When B in place of Si at the interface of TiC(111) on 4H-SiC(0001) (3.05×10¹⁴ per cm²) is calculated with hybrid DFT (HSE06) (remark: the cell has a built-in field; a lone dopant may differ; an idealized interface; the same calculation in r2SCAN failed its lab check on Si and Ge), the electron barrier is 1.10 eV and the hole barrier is 2.04 eV. We ran DFT (r2SCAN) on Ba3Bi2ScO9 (P-3m1) and found that its formation energy is -2.4 eV/atom. When SnGaNaO$_{4}$ (I-4) is calculated with hybrid DFT (HSE06), the volume is 16 Å³/atom. We ran DFT (r2SCAN) on Au$_{5}$Ag$_{2}$Mn (I4/mmm) and found that its sizes of spin moments (with spin-orbit coupling, Mn) is 4.35 μB. We ran hybrid DFT (HSE06) on SnIn$_{2}$MgAs$_{4}$ (I-42m) and found that its calculated least direct gap is 0.92 eV, its calculated band gap with spin-orbit coupling is 0.81 eV and its calculated least direct gap with spin-orbit coupling is 0.81 eV. When AgHIBr (R3m) is calculated with r2SCAN+rVV10, the electron density of states mass is 0.31 m_e, the effective density of conduction states at 300 K is 4.3e+18 per cm³, the distance to the next conduction band is 2.25 eV, the hole mass is 1.2 m_e, the hole density of states mass is 2.7 m_e and the effective density of valence states at 300 K is 1.1e+20 per cm³. We ran DFT (r2SCAN) on Rb$_{3}$B$_{6}$O$_{10}$Cl (R3m) and found that its electron mass (in the ab plane) is 0.52 m_e and its electron mass (along c) is 0.49 m_e. We ran r2SCAN with HSE06 band edges on a vacant oxygen site (Va$_{O}$) in fresnoite (TiBa$_{2}$Si$_{2}$O$_{8}$) (on the 2a site, fractional coordinates 0, 0, 0.78) (remark: further charges may be stable) and found that its zero phonon line (hole capture at charge +1) is 3.96 eV, its relaxation energy (hole capture at charge +1) is 0.82 eV, its mean phonon energy (hole capture at charge +1) is 91 meV, its lower bound on the Huang Rhys factor (hole capture at charge +1) is 9.1, its classical barrier to nonradiative capture (hole capture at charge +1) is 3.00 eV and its emission peak if radiative (hole capture at charge +1) is 3.14 eV. We ran r2SCAN+U on MoFeSr$_{3}$O$_{7}$ (I4mm) (remark: without LO-TO splitting) and found that its highest zone-center phonon frequency is 786 cm-1. When MgIn2SnO6 (R3) is calculated with DFT (r2SCAN) (remark: signs depend on the cell's orientation), the piezoelectric stress coefficient (e11) is -0.08 C/m², the piezoelectric stress coefficient (e14) is 0.11 C/m², the piezoelectric stress coefficient (e15) is -0.05 C/m², the piezoelectric stress coefficient (e22) is 0.07 C/m², the piezoelectric stress coefficient (e31) is -0.30 C/m² and the piezoelectric stress coefficient (e33) is -0.86 C/m². We ran HSEsol on CoTiGe (Pnma) and found that its volume is 13 Å³/atom. We ran DFT (r2SCAN) on InAu$_{4}$Ba$_{5}$ (P4/mmm) and found that its wavelength (dip in reflectance) is 400 nm and its reflectance (dip in reflectance) is 15 %.